Calculated properties

| compound | symmetry | theory | result |
|---|---|---|---|
| NdY₃S₆ (neodymium yttrium sulfide) | P2₁/m | r2SCAN meta-GGA | cell volume 475.8 Å³; number of atoms in the cell 20 |
| intermetallic Mn₂PtGa | P4/mmm | r2SCAN meta-GGA | cell volume (4 atoms) 58.20 Å³; volume per atom 14.55 Å³ |
| CdSnF6 | Fm-3m | r2SCAN meta-GGA | cell volume 584.2 Å³; number of formula units Z 4 |
| Fe₂CoMnB₂ (iron cobalt manganese boride) | Fmm2 | DFT-LDA | cell volume 198.4 Å³; number of atoms in the cell 24; volume per atom 8.269 Å³ |
| Ca2Zn2GeSn | P-6m2 | LDA+U | cell volume 127.9 Å³; number of formula units Z 1 |
| TaMoSn2S8 | Pmm2 | PBE+D3(BJ) | cell volume (Z = 1) 246.7 Å³ |
| BaPd2Ga3 | Cmcm | r2SCAN meta-GGA | cell volume 481.7 Å³; number of atoms in the cell 24; volume per atom 20.07 Å³ |
| RbZnAuTe₂ (rubidium zinc gold telluride) | Cmme | CHGNet 0.3.0 (machine-learned potential) | cell volume (20 atoms) 711.2 Å³; volume per atom 35.56 Å³ |